First-principles data

Q: What does r2SCAN+rVV10 give for Fr2RbAmCl6 (Fm-3m)?
A: The energy above hull (E_hull) is 40 meV atom⁻¹, the density ρ is 4.35 g/cm³ and the formation energy per atom including spin-orbit coupling is -2.352 eV/atom.

Q: What does DFT (r2SCAN) give for NaHgRhF6 (P-31c)?
A: The energy above hull (E_hull) is 11 meV atom⁻¹, the cohesion energy is 3.38 eV/atom, the density ρ is 5.87 g/cm³ and the formation energy per atom including spin-orbit coupling is -2.017 eV/atom.

Task: estimate the r2SCAN+rVV10 result for K2InGa3I6 (C2/m).
Answer: energy above hull (E_hull) 116 meV atom⁻¹, cohesion energy 2.62 eV/atom, density ρ 4.19 g/cm³ and formation energy per atom including spin-orbit coupling -0.747 eV/atom

Q: What does r2SCAN+U+rVV10 give for Li2PbMoCl8 (P-1)?
A: The energy above hull (E_hull) is 51 meV atom⁻¹, the density ρ is 3.38 g/cm³ and the formation energy per atom including spin-orbit coupling is -1.413 eV/atom.

Task: estimate the r2SCAN+rVV10 result for C4H14Br2N2 (P21/c).
Answer: energy above hull (E_hull) 60 meV atom⁻¹, cohesion energy 3.81 eV/atom and density ρ 1.91 g/cm³

Task: estimate the r2SCAN+rVV10 result for Sr5Sb3Br (P63/mcm).
Answer: energy above hull (E_hull) 0.0 meV atom⁻¹, cohesion energy 3.70 eV/atom, density ρ 4.88 g/cm³ and formation energy per atom including spin-orbit coupling -1.518 eV/atom

Q: What does DFT (r2SCAN) give for Ca3Al3SbSi2O14 (P321)?
A: The energy above hull (E_hull) is 3 meV atom⁻¹, the cohesion energy is 6.07 eV/atom, the density ρ is 3.66 g/cm³ and the formation energy per atom including spin-orbit coupling is -3.080 eV/atom.

Task: estimate the DFT (r2SCAN) result for KAsClF3 (P-1).
Answer: energy above hull (E_hull) 0.0 meV atom⁻¹, cohesion energy 3.57 eV/atom and density ρ 3.00 g/cm³

Q: What does DFT (r2SCAN) give for LiSn3Sb(PO4)6 (R3)?
A: The energy above hull (E_hull) is 0.0 meV atom⁻¹, the cohesion energy is 5.12 eV/atom, the density ρ is 3.83 g/cm³ and the formation energy per atom including spin-orbit coupling is -2.191 eV/atom.

Task: estimate the r2SCAN+rVV10 result for SrInBr2Cl (P21/m).
Answer: energy above hull (E_hull) 66 meV atom⁻¹, cohesion energy 3.63 eV/atom and density ρ 4.00 g/cm³

Q: What does r2SCAN+rVV10 give for Y2H2IBr3 (P3m1)?
A: The energy above hull (E_hull) is 6 meV atom⁻¹, the cohesion energy is 4.07 eV/atom, the density ρ is 4.89 g/cm³ and the formation energy per atom including spin-orbit coupling is -1.655 eV/atom.

Q: What does DFT (r2SCAN) give for Na3WO3F3 (R3)?
A: The energy above hull (E_hull) is 0.0 meV atom⁻¹, the cohesion energy is 4.95 eV/atom, the density ρ is 4.51 g/cm³ and the formation energy per atom including spin-orbit coupling is -2.713 eV/atom.

Q: What does DFT (r2SCAN) give for Ra2CdWO6 (Fm-3m)?
A: The energy above hull (E_hull) is 0.0 meV atom⁻¹, the cohesion energy is 5.48 eV/atom, the density ρ is 9.27 g/cm³ and the formation energy per atom including spin-orbit coupling is -2.575 eV/atom.

Q: What does r2SCAN+rVV10 give for C11H8N2OPbS (P-1)?
A: The energy above hull (E_hull) is 209 meV atom⁻¹, the cohesion energy is 5.19 eV/atom, the density ρ is 2.62 g/cm³ and the formation energy per atom including spin-orbit coupling is -0.093 eV/atom.

Task: estimate the r2SCAN+rVV10 result for PaTl2Po3 (C2/m).
Answer: energy above hull (E_hull) 0.0 meV atom⁻¹, cohesion energy 3.64 eV/atom, density ρ 9.30 g/cm³ and formation energy per atom including spin-orbit coupling -0.390 eV/atom

Q: What does r2SCAN+rVV10 give for LaMnInSe3 (Pnma)?
A: The energy above hull (E_hull) is 62 meV atom⁻¹, the cohesion energy is 4.41 eV/atom and the density ρ is 5.63 g/cm³.

Task: estimate the DFT (r2SCAN) result for NaLa(CO3)2 (Pmc21).
Answer: energy above hull (E_hull) 0.0 meV atom⁻¹, cohesion energy 6.04 eV/atom and density ρ 3.91 g/cm³

Q: What does DFT (r2SCAN) give for GdTiSbO6 (P312)?
A: The energy above hull (E_hull) is 15 meV atom⁻¹, the cohesion energy is 5.95 eV/atom, the density ρ is 6.10 g/cm³ and the formation energy per atom including spin-orbit coupling is -2.804 eV/atom.

Q: What does r2SCAN+rVV10 give for Cs5S3 (I4/m)?
A: The energy above hull (E_hull) is 12 meV atom⁻¹, the cohesion energy is 2.88 eV/atom and the density ρ is 4.26 g/cm³.

Q: What does r2SCAN+rVV10 give for K2Ag2GeBr6 (C2/m)?
A: The energy above hull (E_hull) is 82 meV atom⁻¹, the cohesion energy is 2.89 eV/atom and the density ρ is 4.10 g/cm³.

Task: estimate the DFT (r2SCAN) result for Ag2ZnSiO4 (I-4).
Answer: energy above hull (E_hull) 14 meV atom⁻¹, cohesion energy 4.51 eV/atom and density ρ 6.00 g/cm³

Q: What does r2SCAN+rVV10 give for HgPuO2(TeO3)2 (C2/m)?
A: The energy above hull (E_hull) is 66 meV atom⁻¹, the cohesion energy is 4.26 eV/atom, the density ρ is 7.33 g/cm³ and the formation energy per atom including spin-orbit coupling is -1.587 eV/atom.

Q: What does DFT (r2SCAN) give for ordered BaCd0.5Zn0.5AsF (P-4m2)?
A: The energy above hull (E_hull) is 18 meV atom⁻¹, the cohesion energy is 3.85 eV/atom and the density ρ is 5.90 g/cm³.

Q: What does DFT (r2SCAN) give for SrInNbO5 (C2/c)?
A: The energy above hull (E_hull) is 120 meV atom⁻¹, the cohesion energy is 5.76 eV/atom and the density ρ is 5.21 g/cm³.

Task: estimate the r2SCAN+rVV10 result for RbInSb (C2/m).
Answer: energy above hull (E_hull) 0.0 meV atom⁻¹, cohesion energy 2.60 eV/atom, density ρ 5.10 g/cm³ and formation energy per atom including spin-orbit coupling -0.511 eV/atom

Task: estimate the DFT (r2SCAN) result for K3Eu(AsO4)2 (P21/m).
Answer: energy above hull (E_hull) 0.0 meV atom⁻¹, cohesion energy 4.47 eV/atom and density ρ 4.18 g/cm³

Q: What does r2SCAN+rVV10 give for RbTl2In3Br6 (C2/m)?
A: The energy above hull (E_hull) is 60 meV atom⁻¹, the cohesion energy is 2.83 eV/atom, the density ρ is 5.03 g/cm³ and the formation energy per atom including spin-orbit coupling is -0.932 eV/atom.

Task: estimate the r2SCAN+U+rVV10 result for Cs2Ag2MnBr6 (R-3m).
Answer: energy above hull (E_hull) 72 meV atom⁻¹ and density ρ 4.59 g/cm³

Q: What does DFT (r2SCAN) give for LiSmW2O8 (P-1) (remark: 4f levels left out)?
A: The energy above hull (E_hull) is 0.0 meV atom⁻¹, the density ρ is 7.11 g/cm³ and the formation energy per atom including spin-orbit coupling is -2.715 eV/atom.

Task: estimate the r2SCAN+U+rVV10 result for CdCoCl4 (C2/m).
Answer: energy above hull (E_hull) 16 meV atom⁻¹ and density ρ 3.80 g/cm³

Task: estimate the DFT (r2SCAN) result for BaNb2Xe5F22 (Fmmm).
Answer: energy above hull (E_hull) 0.0 meV atom⁻¹, cohesion energy 3.24 eV/atom, density ρ 3.99 g/cm³ and formation energy per atom including spin-orbit coupling -2.110 eV/atom

Task: estimate the DFT (r2SCAN) result for Dy3ONS2 (C2/m) (remark: 4f levels left out).
Answer: energy above hull (E_hull) 7 meV atom⁻¹ and density ρ 7.15 g/cm³